First-principles data

formula  symmetry  theory  remark  result
TiTaNb2C2  P3m1  r²SCAN  doubtful  free-carrier plasma energy in the ab plane 3.380 eV
Pt4Ni3Cr2  No. 12  r²SCAN  -  nearest-neighbour bond length d(Cr–Ni) 2.56 Å; nearest-neighbour bond length d(Ni–Pt) 2.59 Å
TaRbBr6  No. 166  HSE06  -  computed band gap 2.9 eV
Ru3Mo  No. 59  r²SCAN  -  nearest-neighbour bond length d(Mo–Ru) 2.63 Å; shortest Ru–Ru bond length 2.67 Å